Computed values

Compound & Space group & Case & Method & Remark & Result & experiment \\
\hline
orthorhombic CoMg2O3 & Immm & - & r²SCAN & - & density 4.60 g/cm³; cohesive energy 5.10 eV/atom & - \\
CaSnN2 & R-3m & - & PET-MAD-S 1.6 (machine-learned potential) & doubtful: the cell is unstable against strain in DFT & elastic constant C11 93.92 GPa; elastic constant C12 29.55 GPa; elastic constant C13 40.79 GPa; elastic constant C33 215.0 GPa; elastic constant C44 -15.31 GPa & - \\
trigonal TiCl2 (titanium dichloride) & P-3m1 & - & r2SCAN+U & - & density 2.69 g/cm³ & density 3.13 g/cm³ (298 K, printed as relative density) \\
cubic Ba2S3Tl2 & I213 & - & r²SCAN & - & formation energy -1.52 eV/atom & - \\
rhombohedral As2Li4Sr & R-3m & - & r2SCAN+rVV10 & - & formation energy -1.00 eV/atom & - \\
monoclinic O4PtU & C2/m & temperature: 600, doping: 20 & a constant relaxation time in r2SCAN with spin-orbit coupling & - & Seebeck coefficient with 10²⁰ electrons per cm³ at 600 K from the bands alone -441 μV/K; Seebeck coefficient with 10²⁰ holes per cm³ at 600 K from the bands alone 363 μV/K & - \\
H2N–Si(CH2)–O–Si–F surface dimer under +0.5% strain & - & - & r2SCAN ΔSCF with a full core hole & - & Si 2p shift of the left atom 1.46 eV; Si 2p shift of the right atom 1.98 eV & - \\
(010)-oriented M-yttrium tantalate surface & - & 5.5 Å thick film & revTPSS & - & surface electron affinity 2.80 eV & - \\
pyrochlore Lu2O7Tc2 & - & - & r²SCAN & - & density 8.43 g/cm³; energy above competing phases -30 meV/atom; cohesive energy 6.44 eV/atom & - \\
Li2TlBr2Cl & P-4m2 & - & r²SCAN & - & density 4.44 g/cm³; energy above competing phases 17 meV/atom; cohesive energy 3.11 eV/atom & - \\
trigonal ordered In0.5Al0.5P0.5As0.5 & P3m1 & biaxially strained by -0.75% in the (0001) plane & GGA-PBEsol & - & shear modulus (Hill average) 34.34 GPa; Young's modulus (Hill average) 89.01 GPa; elastic constant C11 123.3 GPa; elastic constant C12 53.48 GPa; elastic constant C13 39.01 GPa & - \\
orthorhombic BaSi (barium monosilicide) & Cmcm & - & PET-OMAD-S (machine-learned potential) & without LO-TO splitting & highest zone-center phonon frequency 352 cm-1 & - \\